Simulation summary

* tetragonal rutile VO<sub>2</sub>: PBEsol unit cell volume (6 atoms) 57.85 Å³, volume per atom 9.641 Å³
* Ge<sub>7</sub>Sn (P3m1): PET-OMat-S (machine-learned potential) unit cell volume 204.1 Å³, number of formula units Z 1
* OsTeSe (Pmn2<sub>1</sub>): PBE unit cell volume (Z = 2) 130.8 Å³, volume per atom 21.81 Å³
* BiBO3 (P21/c): HSE06 unit cell volume 267.8 Å³, number of formula units Z 4
* Zn<sub>5</sub>CdS<sub>6</sub> (P3m1): PBE unit cell volume (Z = 1) 253.3 Å³, volume per atom 21.11 Å³
* CoCaBaN<sub>2</sub> (C2/m): r²SCAN unit cell volume (Z = 4) 381.6 Å³
* K<sub>2</sub>SO<sub>3</sub> (P-3m1): SevenNet-0 (machine-learned potential) unit cell volume (Z = 2) 224.1 Å³
* AgP2BiSe6 (R-3): PET-OMat-S+D3(BJ) (machine-learned potential) unit cell volume (hexagonal axes) 1492 Å³, number of atoms in the cell 60
* Mn<sub>4</sub>Nb<sub>3</sub>ZrSi<sub>4</sub> (P-62m): LDA unit cell volume (36 atoms) 482.8 Å³
* AgCu<sub>4</sub>Zr (F-43m): r²SCAN unit cell volume 333.6 Å³, number of formula units Z 4
* Hf<sub>3</sub>TeS<sub>5</sub> (P31m): PET-OMAD-S+D3(BJ) (machine-learned potential) unit cell volume (Z = 1) 195.8 Å³
* HgCdMgSe<sub>3</sub> (Cm): LDA unit cell volume 326.0 Å³, number of formula units Z 2